compound  space group  theory  calculated absorption onset energy minus bandgap [eV]  energy at which direct absorption first reaches 10 per micrometre [eV]  α_dir(589 nm) [per μm]  limiting efficiency of a 0.5-micrometre-thick solar cell based on the direct absorption spectrum [%]
Ca3SnH2  Cmcm  r2SCAN shifted to the HSE06 gap  0.67  1.57  67  10.2